Calculated properties

## cesium dodecaborate [Fm3̄]
r2SCAN results
maximum polar LO phonon wavenumber: 2570 1/cm

## potassium thiocyanate [Pbcm]
r2SCAN results
maximum polar LO phonon wavenumber: 2099 1/cm

## BaSe [Pm-3m]
r2SCAN and r2SCAN+rVV10 results
maximum polar LO phonon wavenumber: 171 1/cm
experimental value: BaSe (Fm-3m): zone-centre LO phonon 156 cm⁻¹

## Tl₆SBr₄ [P4/mnc]
r2SCAN and r2SCAN+rVV10 results
maximum polar LO phonon wavenumber: 222 1/cm

## Mn3B7O13F [R3c]
r2SCAN+U and HSE06 results
maximum polar LO phonon wavenumber: 1420 1/cm

## grossular garnet Al₂Ca₃Si₃O₁₂
r2SCAN results
maximum polar LO phonon wavenumber: 1001 1/cm

## ScRbHBP₂O₉ [P1̄]
r2SCAN results
maximum polar LO phonon wavenumber: 3712 1/cm

## ZrCa₆O₈ [Fm3̄m]
r2SCAN results
maximum polar LO phonon wavenumber: 597 1/cm

## Al5As2PSe3 [Pmm2]
r2SCAN results
maximum polar LO phonon wavenumber: 457 1/cm

## CaFe3(CO3)4 [R3]
r2SCAN+U and HSE06 results
maximum polar LO phonon wavenumber: 1597 1/cm

## La₂SrO₄ [Fd3̄m]
r2SCAN results
maximum polar LO phonon wavenumber: 502 1/cm

## PdP₂O₆ [Pmna]
r2SCAN results
maximum polar LO phonon wavenumber: 1293 1/cm

## Mn(BF4)F [C2/c]
r2SCAN+U and HSE06 results
maximum polar LO phonon wavenumber: 1172 1/cm

## Al4SnO7 [Pmn21]
r2SCAN results
maximum polar LO phonon wavenumber: 1013 1/cm

## MgGa2TiO6 [R3]
r2SCAN results
maximum polar LO phonon wavenumber: 763 1/cm

## cesium ferrate [Pnma]
r2SCAN+U and HSE06 results
maximum polar LO phonon wavenumber: 892 1/cm

## PdH₂S₄O₁₄ [P2₁/c]
r2SCAN+rVV10 and HSE06 results
maximum polar LO phonon wavenumber: 3072 1/cm

## AlCo₂O₄ [Imma]
r2SCAN+U and HSE06 results
maximum polar LO phonon wavenumber: 764 1/cm

## LaSrAsTe [R3m]
r2SCAN and r2SCAN+rVV10 results
maximum polar LO phonon wavenumber: 197 1/cm

## CsHSO4 [P21/c]
r2SCAN results
maximum polar LO phonon wavenumber: 2969 1/cm

## rhombohedral tricalcium silicate [R3m]
r2SCAN results
maximum polar LO phonon wavenumber: 996 1/cm

## Hf₃Ba₂S₈ [C2/m]
r2SCAN and r2SCAN+rVV10 results
maximum polar LO phonon wavenumber: 357 1/cm

## chalcopyrite BeSiAs2 [I-42d]
r2SCAN results
maximum polar LO phonon wavenumber: 543 1/cm

## Nb₃O₅ [Cc]
PBEsol+U results
maximum polar LO phonon wavenumber: 793 1/cm